{"formula": "CaSnN2", "sg": "I-42d", "xc": "r2SCAN+D3(BJ)-ATM", "volume of the unit cell (Z = 4) [Å³]": 248.8}
{"formula": "MoReSe4", "sg": "P21/m", "xc": "r2SCAN+D3(BJ)", "volume of the unit cell [Å³]": 249.2, "number of formula units Z": 2}
{"formula": "BaSrSb2", "sg": "P-62m", "xc": "r2SCAN+rVV10", "volume of the unit cell [Å³]": 480.2, "number of formula units Z": 3}
{"formula": "SrCaMg4In2Sn2", "sg": "Amm2", "xc": "PET-MAD-S 1.6 (machine-learned potential)", "volume of the unit cell [Å³]": 547.4, "number of formula units Z": 2}
{"formula": "EuOI", "sg": "P4/nmm", "xc": "r2SCAN+rVV10", "volume of the unit cell [Å³]": 146.8, "number of atoms in the cell": 6}
{"formula": "CuAu-ordered Ga2PAs", "sg": "P-4m2", "xc": "DFT-PBE", "volume of the unit cell [Å³]": 90.37, "number of formula units Z": 1, "volume per atom [Å³]": 22.59}
{"formula": "Yb3Ni2Si2", "sg": "R-3m", "xc": "DFT-r2SCAN", "volume of the unit cell (hexagonal axes, Z = 3) [Å³]": 452.6}
{"formula": "MoVGaC", "sg": "P-3m1", "xc": "r2SCAN+rVV10", "volume of the unit cell [Å³]": 99.04, "number of atoms in the cell": 8, "volume per atom [Å³]": 12.38}
{"formula": "Y3WO7", "sg": "Cmcm", "xc": "r2SCAN+U", "volume of the unit cell [Å³]": 574.6, "number of formula units Z": 4}
{"formula": "Na4Br3Cl", "sg": "Pm-3m", "xc": "DFT-PBE", "volume of the unit cell [Å³]": 212.3, "number of formula units Z": 1}
{"formula": "Sc2RuPt", "sg": "P4/mmm", "xc": "DFT-PBEsol", "volume of the unit cell [Å³]": 65.87, "number of formula units Z": 1, "volume per atom [Å³]": 16.47}
{"formula": "Mg2AsN3", "sg": "Cmc21", "xc": "DFT-PBEsol", "volume of the unit cell [Å³]": 288.6, "number of formula units Z": 4}
{"formula": "AuCuAl2O4", "sg": "P-6m2", "xc": "LAK", "volume of the unit cell [Å³]": 86.90, "number of atoms in the cell": 8}
{"formula": "La6Pd3PtGe4", "sg": "C2", "xc": "PET-MAD-S 1.6 (machine-learned potential)", "volume of the unit cell (Z = 2) [Å³]": 710.3, "volume per atom [Å³]": 25.37}
{"formula": "CdHgAsI", "sg": "P3m1", "xc": "PBE+D3(BJ)", "volume of the unit cell [Å³]": 136.0, "number of formula units Z": 1, "volume per atom [Å³]": 33.99}
{"formula": "γ-KNO3", "xc": "DFT-PBE", "volume of the unit cell (hexagonal axes) [Å³]": 251.1, "number of formula units Z": 3}